r2SCAN with HSE06 band edges run on praseodymium oxytelluride (Pr2O2Te) (space group I4/mmm, no. 139), Sm(Pr) center, under the most favorable growth conditions for the defect finished: formation energy with Fermi level at valence band top (charge +1) = 0.07 eV, formation energy with Fermi level at valence band top (charge 0) = 0.10 eV
r2SCAN run on FeNiP2Y (space group I-4m2, no. 119) finished: absorption of a small sphere in water (400 to 700 nm) = 17 μm²/μm³, absorption of a small sphere in water (700 to 1350 nm) = 5.8 μm²/μm³
r2SCAN+rVV10 run on In0.46Ge0.22Sn0.19Zn0.13O1.64 glass (remark: a learned potential made the glass; this method failed its lab check; its conductivities tend to be low) finished: Allen-Feldman thermal conductivity (100 K) = 0.429 W/(m K), Allen-Feldman thermal conductivity (150 K) = 0.561 W/(m K), Allen-Feldman thermal conductivity (200 K) = 0.651 W/(m K), Allen-Feldman thermal conductivity (250 K) = 0.713 W/(m K), Allen-Feldman thermal conductivity (400 K) = 0.810 W/(m K), Allen-Feldman thermal conductivity (500 K) = 0.839 W/(m K)
HSE06 run on CaScCu2Ga2 (space group P-3m1) finished: lowest optical phonon at the zone centre (negative if imaginary) = 94.33 cm⁻¹
r2SCAN run on ordered BeSe0.5S0.5 (space group P-4m2, no. 115) finished: vibrational free energy (50 K) = 67 meV/atom, vibrational free energy (100 K) = 66 meV/atom, vibrational free energy (200 K) = 58 meV/atom, vibrational free energy (298 K) = 43 meV/atom, vibrational free energy (600 K) = -39 meV/atom, vibrational free energy (1000 K) = -203 meV/atom
HSE06 run on YMoN3 (space group Cmcm) finished: energy of formation = -0.92 eV per atom
r2SCAN + spin-orbit coupling run on Lu2O2S (space group P-3m1), electrons finished: Seebeck coefficient at 900 K (doping 1e+18 per cm³) = -676 μV/K, Seebeck coefficient at 900 K (doping 1e+19 per cm³) = -478 μV/K, Seebeck coefficient at 900 K (doping 1e+20 per cm³) = -284 μV/K, Seebeck coefficient at 900 K (doping 1e+21 per cm³) = -120 μV/K
r2SCAN run on Fe7W6 (space group R-3m, no. 166) finished: energy of formation = 0.13 eV per atom
r2SCAN+rVV10 with HSE06 band edges run on Aea2 Si2CN4(100) on a F-43m CdTe(100) substrate finished: valence offset (film less substrate) = -1.94 eV, conduction offset (film less substrate) = 2.54 eV
HSE06 run on BeBr2I4Rb2Sr (space group Cmc21, no. 36) finished: computed least direct gap = 5.04 eV, computed band gap with spin-orbit coupling = 4.79 eV
r2SCAN + spin-orbit coupling run on P4Sr5 (space group Cmce, no. 64) (remark: The undoped crystal's own electrons and holes change the coefficient by 10 μV/K or more up to 10¹⁸ per cm³ at 900 K, and the second set's often at heavier doping and lower temperature too. Those values hang on the gap, and on giving electrons and holes the same relaxation time. r2SCAN usually makes a gap too narrow. HSE06 gives these bands a gap of 1.49 eV) finished: undoped Seebeck coefficient (a, 600 K) = -130 μV/K, undoped Seebeck coefficient (a, 900 K) = 134 μV/K, undoped Seebeck coefficient (b, 600 K) = -62 μV/K, undoped Seebeck coefficient (b, 900 K) = -101 μV/K, undoped Seebeck coefficient (c, 600 K) = 162 μV/K, undoped Seebeck coefficient (c, 900 K) = 71 μV/K
r2SCAN+rVV10 shifted to the HSE06 gap run on AgBaCl4Cs (space group P21/m, no. 11) finished: refractive index at long wavelengths = 1.73, electronic permittivity = 3.00, refractive index at 589 nm = 1.76, birefringence at long wavelengths = 0.046, birefringence at 589 nm = 0.050, Abbe number = 41
r2SCAN+SOC run on ZrPtSi2 (space group Cmcm) finished: density of states within about 0.2 eV of the Fermi level = 0.173 states/eV per atom
r2SCAN + spin-orbit coupling run on K3Po2Se2Ta (space group Fmm2, no. 42) finished: valence spin splitting = 2 meV, valence spin splitting coefficient α = 0.06 eV Å, conduction spin splitting = 15 meV, conduction spin splitting coefficient α = 0.35 eV Å
r2SCAN+rVV10 run on Im-3m Na(110) with a Pm-3m PrCd(100) overlayer finished: work of separation = 1.09 J/m², shortest distance across = 3.01 Å, contact potential = 1.07 eV
DD-RSH-CAM run on MgMoO4·H2O (space group P-1, no. 2), v(O) center, 2i Wyckoff site with reduced coordinates (0.41, 0.03, 0.22) (remark: further charges may be stable) finished: transition level above valence band (+2/0) = 4.76 eV, transition level below conduction band (+2/0) = 3.34 eV
r2SCAN run on AgGaCr2O8·2H2O (space group P-1, no. 2) finished: volume = 10.5 Å³ per atom
HSE06 run on Cs2TbDyS4 (space group P-3m1) (remark: 4f levels left out) finished: computed least direct gap = 3.71 eV
r2SCAN run on ordered Hf0.0625Zr0.875Ti0.0625 (space group Amm2, no. 38) finished: energy of formation = 0.07 eV per atom
r2SCAN+DMFT at 600 K with a fixed double counting run on AuFePd2 (space group I4/mmm, no. 139) finished: magnetic ions' share of the states at the poorer edge of the gap by DMFT, taken as 0 if there is no gap or a wide band sets it = 0.00 %, mean lasting moment of the Fe atoms by DMFT = 2.93 μB
r2SCAN+rVV10 run on Hf4Se8Sr (space group R-3m, no. 166) finished: resistivity times mean free path along worst axis = 245 ×10⁻¹⁶ Ω m²
r2SCAN+U run on MnO11P4 (space group P21/c, no. 14) finished: computed least direct gap slope with log volume = 3.10 eV, log moment slope with log volume = 0.01, hydrostatic bulk modulus = 33.4 GPa
r2SCAN+D3(BJ)-ATM run on AsBeGeP (space group I212121, no. 24), Be(As)^× center, 64-atom supercell, referenced to the pure elements (remark: doubtful: it includes the strain energy of another functional's geometry) finished: defect formation energy = 3.10 eV
r2SCAN+rVV10 run on Cs2AgBr7 (space group I4/mmm) finished: electron mass (in the ab plane) = 0.14 m_e, electron mass (along c) = 7.7 m_e